DFT results

orthorhombic GdAsO3 (Pnma) was studied in r²SCAN, where its volume equals 14.4 Å³ per atom.
trigonal InSrO6I (P312) was studied in PBEsol, where its volume equals 14.8 Å³ per atom.
monoclinic Au6PtPd3 (P21/m) was studied in r²SCAN, where its volume equals 16.4 Å³ per atom.
Within r²SCAN, tetragonal Rh6WV (P4/mmm) is found to have a volume of 13.8 Å³ per atom.